Computed values

Q: What does r²SCAN+D3(BJ) give for TiZr$_2$Se$_3$Te$_2$S [Cm]?
A: The formation energy is -1.3 eV/atom.

Task: estimate the r²SCAN result for KSmHP$_3$O$_{10}$ [P-1] (at a temperature of 600 K).
Answer: Λ$_{median}$ of heat-carrying phonons 7.0 nm, median v$_g$ (heat carriers) 2.5 km/s and median relaxation time τ of the heat carriers 2.7 ps

Q: What does EV93 give for Pb$_3$MoO$_6$ [C2/m] (ε$_{biax}$ = -3% in the (001) plane)?
A: The photon energy at which the absorption coefficient reaches 10 μm⁻¹ is 2.330 eV, the reflectance at 589 nm is 30.18 %, the index of refraction n for 589 nm light is 3.433, the optical extinction coefficient at a wavelength of 589 nm is 0.131, the index of refraction n for 193 nm light is 1.913 and the optical extinction coefficient at a wavelength of 193 nm is 1.209.

Q: What does r²SCAN give for LaCoRuGe$_2$ [I-4m2]?
A: The absorptive part ε$_2$ of the interband dielectric function averaged from 800 to 2500 nm is 22.

Q: What does vdW-DF-cx give for CuZnAs [P6$_3$mc] (ε$_{biax}$ = -1.5% in the (11-20) plane)?
A: The density of electronic states g(E) within roughly 0.2 eV on either side of the Fermi level is 0.086 states/eV per atom.

Q: What does r²SCAN shifted to the HSE06 gap give for LiAuF$_2$ [R-3m]?
A: The calculated absorption onset energy minus bandgap is 1.37 eV, the direct absorption edge (α = 10 μm⁻¹) is 3.55 eV, the absorption coefficient at 589 nm from direct transitions is 0.00 per μm and the ideal solar cell efficiency for a 0.5 μm thick absorber with direct absorption only is 0.6 %.

Task: estimate the SOGGA result for CaNiN [P4$_2$/mmc] (remark: without LO-TO splitting).
Answer: highest optical phonon frequency at Γ 875 cm⁻¹

Q: What does r²SCAN give for Ga$_2$Ti$_7$O$_6$(40-1) surface [C2/m]?
A: The non-dissociative CH$_4$ adsorption energy with the r2SCAN functional is -0.15 eV.

Q: What does r²SCAN+rVV10 give for AgAu2SiTe4 [I-42m]?
A: The absorptive part ε$_2$ of the interband dielectric function averaged from 800 to 2500 nm is 8.3.

Task: estimate the r²SCAN result for substitutional Zr on the Ti site (Zr$_\text{Ti}$) (site 4 of 4) in HfTi$_4$NbN$_6$ [Pm] (1 out of 8).
Answer: lattice parameter a 5.343 angstrom, unit-cell parameter b 3.080 angstrom, c 7.512 angstrom, average of the 6 shortest interatomic distances from the doping site 2.221 angstrom and atomic volume change ΔΩ/Ω$_0$ 2.133 %

Q: What does PET-OMat-S (machine-learned potential) give for CoPtAs [F-43m]?
A: The bulk modulus B$_0$ is 167 GPa.

Task: estimate the r²SCAN+rVV10 result for orthorhombic CaTiO$_3$(001) grown on monoclinic SrNb$_2$O$_6$(010).
Answer: interfacial work of separation 1.78 J/m^2, shortest nearest-neighbor distance across the interface 1.95 angstrom and dipole potential step across the interface -0.262 eV

Q: What does HSE06 + spin-orbit coupling give for holes in Ge$_2$Se$_3$S [Cm]?
A: The max. power factor/τ (T = 300 K) is 15 ×10¹⁰ W/(m K² s), the max. power factor/τ (T = 600 K) is 31 ×10¹⁰ W/(m K² s) and the max. power factor/τ (T = 900 K) is 37 ×10¹⁰ W/(m K² s).

Q: What does r²SCAN give for SrTaAsO6 [P312]?
A: The distance to the convex hull is 71 meV/atom, the E$_{coh}$ is 5.84 eV/atom, the density is 6.00 g cm⁻³ and the formation energy with SOC is -2.542 eV/atom.

Q: What does r²SCAN+rVV10 with HSE06 band edges give for rhombohedral CaPtF$_6$(01-12) covered by hexagonal InN(10-10)?
A: The hole barrier from InN into CaPtF$_6$ is 2.42 eV and the electron barrier from CaPtF$_6$ into InN is -1.55 eV.

Task: estimate the r²SCAN result for TiIrP [P-62m].
Answer: formation energy -1.1 eV/atom

Q: What does MACE-MPA-0 (machine-learned potential) give for SrPbS$_2$O$_8$ [P-3m1] (at the lattice parameters of SrCaS$_2$O$_8$) (remark: without LO-TO splitting)?
A: The highest optical phonon frequency at Γ is 1127 cm⁻¹.

Q: What does r²SCAN give for CaPdIn$_5$ [P4/mmm]?
A: The bulk modulus B$_0$ is 57 GPa.

Q: What does r²SCAN give for AgAl$_3$(BO$_3$)$_4$ [R32]?
A: The free-carrier plasma frequency is 0.57 eV, the Fermi velocity v$_F$ (rms) is 1.12 ×10⁵ m/s, the ρ·λ is 189 ×10⁻¹⁶ Ω m², the ω$_p$,min is 0.43 eV, the ħω_p (max) is 0.77 eV and the best-axis ρλ is 107 ×10⁻¹⁶ Ω m².

Task: estimate the r²SCAN result for KNa2LaPd6B2 [P6/mmm].
Answer: E$_{surf}$ for the lowest-energy termination of the most easily formed face 0.30 J/m^2 and WF of the most easily formed facet in its most stable termination 2.59 eV

Q: What does r²SCAN give for Zr$_4$Zn$_2$In [Cc]?
A: The DOS(E$_F$) is 0.61 per eV per atom.

Task: estimate the r²SCAN result for EuCuIn$_4$ [Cmcm].
Answer: europium 5d occupation number per atom 1.8, Eu 5d-band center vs. E$_F$ (occupied states) -2.81 eV, europium 4f occupation number per atom 6.9, Eu 4f-band center vs. E$_F$ (occupied states) -0.49 eV, copper 3d occupation number per atom 9.7 and Cu 3d-band center vs. E$_F$ (occupied states) -3.56 eV

Q: What does r²SCAN+rVV10 give for a neutral vacant H site (Va$_\text{H}$) in BaHI [P4/nmm] (at the H-rich extreme)?
A: The ΔE$_f$ is 1.2 eV.

Q: What does r²SCAN give for trigonal LuH$_3$?
A: The ε$_1$ at 633 nm is 9.8 and the imaginary dielectric function ε$_2$(633 nm) is 1.1.